Calculated properties

compound & space group & theory & mean discharge potential against lithium with a lower cut-off of 1.5 V [V] & Li storage capacity down to 1.5 V [mAh/g] & ΔV/V0 after Li uptake to a lower cutoff of 1.5 V [%] & theoretical Co redox share of the capacity, assuming full reduction [%] \\
\hline
Co2As2O7 & Cc & r²SCAN+U & 2.75 & 371 & 30 & 76 \\